DFT results

Hf₂O (P-3m1, trigonal)
functional: DFT (r2SCAN)
unit cell volume (Z = 1): 45.47 Å³

Nb₄W₂AgBi (Cmcm, orthorhombic)
functional: DFT (r2SCAN)
unit cell volume (Z = 4): 624.3 Å³
volume per atom: 19.51 Å³

SrMoO₄ (C2/c, monoclinic)
functional: MACE-MPA-0 (machine-learned potential)
unit cell volume: 368.3 Å³
number of atoms in the cell: 24
volume per atom: 15.35 Å³

ZrIr5AuAl3 (P4/mmm)
functional: DFT (r2SCAN)
unit cell volume: 292.0 Å³
number of formula units Z: 2
volume per atom: 14.60 Å³